First-principles data

BiSbOS2 in P4/nmm, no. 129 ((001) biaxial strain, ε = +1.5%) was studied in r2SCAN+D3(BJ) (remark: without LO-TO splitting), where its top zone-centre optical mode equals 488 cm^-1.
NaSO2 in P2/c, no. 13 was studied in r²SCAN (remark: without LO-TO splitting), where its top zone-centre optical mode equals 1074 cm^-1.
Mg4CdTe5 in I-4m2, no. 119 was studied in PET-OMAD-S (machine-learned potential) (remark: without LO-TO splitting), where its top zone-centre optical mode equals 275 cm^-1.
Co7Cu in Fm-3m, no. 225 was studied in GGA-PBEsol (remark: without LO-TO splitting), where its top zone-centre optical mode equals 296 cm^-1.
Within GGA-PBEsol, TaZrC in P3m1, no. 156 (keeping the HfZrC lattice) (remark: without LO-TO splitting) is found to have a top zone-centre optical mode of 556 cm^-1.
Within r2SCAN+U, La2MgMnO6 in C2/m, no. 12 (remark: has imaginary modes; without LO-TO splitting) is found to have a top zone-centre optical mode of 720 cm^-1.
Within r²SCAN, filled beta-Mn-type Mo3Pd2N (remark: without LO-TO splitting) is found to have a top zone-centre optical mode of 540 cm^-1.
Within EAM (force field), Ag6Cu in R-3, no. 148 (remark: without LO-TO splitting) is found to have a top zone-centre optical mode of 170 cm^-1.